Calculations on Pb2OF2 (space group Pnma) (gap: HSE06, wavelength: 589, thickness: 500) with PBE with spin-orbit coupling, by independent particles and with the shift to HSE06's gap, where absorption reaches 1 per μm yield a photon energy at which absorption reaches 1 per μm with spin-orbit coupling of 3.75 eV.

Calculations on Pb3MgNb2O9 (space group Cmmm) (gap: HSE06, wavelength: 589, thickness: 500) with PBE with spin-orbit coupling, by independent particles and with the shift to HSE06's gap, where absorption reaches 1 per μm (remark: by direct transitions alone, 0.21 eV above the indirect gap) yield a photon energy at which absorption reaches 1 per μm with spin-orbit coupling of 3.21 eV.